Computed values

formula  symmetry  theory  result
tetragonal SiWO5  I4mm, tetragonal  PBEsol  unit cell volume (14 atoms) 207.5 Å³
IrBeAl  P-62m  PBE  unit cell volume 115.4 Å³; number of atoms in the cell 9
tetragonal Ag8Sc  I4/mmm, tetragonal  r2SCAN  unit cell volume (18 atoms) 318.7 Å³; volume per atom 17.71 Å³
triclinic AlMg2LiNa4F12  P-1, triclinic  r2SCAN  unit cell volume (20 atoms) 216.0 Å³
tetragonal NiPtRhW  I-4m2, tetragonal  r²SCAN+rVV10  unit cell volume (Z = 2) 108.6 Å³; volume per atom 13.57 Å³
monoclinic CuLi5S3  C2/c, monoclinic  r2SCAN  unit cell volume (36 atoms) 536.4 Å³; volume per atom 14.90 Å³
tetragonal Nb6Ta  I4/mmm, tetragonal  SevenNet-l3i5 (machine-learned potential)  unit cell volume (Z = 2) 256.7 Å³; volume per atom 18.34 Å³
BaIrRhB2  F222  r2SCAN  unit cell volume 352.2 Å³; number of atoms in the cell 20
Al5InP2As3Sb  P1  PET-MAD-S 1.6 (machine-learned potential)  unit cell volume (Z = 1) 287.4 Å³; volume per atom 23.95 Å³
orthorhombic Al5Tc3B  Cmcm, orthorhombic  r2SCAN  unit cell volume 474.8 Å³; number of atoms in the cell 36
hexagonal CuMg2  P6222, hexagonal  MACE-MPA-0 (machine-learned potential)  unit cell volume 328.8 Å³; number of formula units Z 6
orthorhombic Ga5Y  Cmmm, orthorhombic  r2SCAN  unit cell volume (12 atoms) 225.0 Å³; volume per atom 18.75 Å³
orthorhombic SnAgCa2  Amm2, orthorhombic  PBEsol  unit cell volume 217.4 Å³; number of formula units Z 2; volume per atom 27.18 Å³
rhombohedral magnesium germanium nitride (MgGeN2)  R-3m, rhombohedral  TM  unit cell volume (hexagonal axes) 113.1 Å³; number of formula units Z 3
orthorhombic Al2ScY5O2  Amm2, orthorhombic  PBEsol  unit cell volume 404.4 Å³; number of formula units Z 2
monoclinic ZnLiRbO2  C2/c, monoclinic  r2SCAN  unit cell volume 270.0 Å³; number of atoms in the cell 20